Calculated properties

gallium(III) nitride, vacancy-hydrogen pair (v_Ga–H_i) | HSE06 (remark: shallow levels aren't counted) | maximum stable defect charge q 1 e | minimum stable defect charge q -2 e
cubic indium sesquioxide, vacancy-hydrogen pair (v_In–H_i) | HSE06 (remark: the host may rearrange around v_In–H_i(+2); shallow levels aren't counted) | maximum stable defect charge q 2 e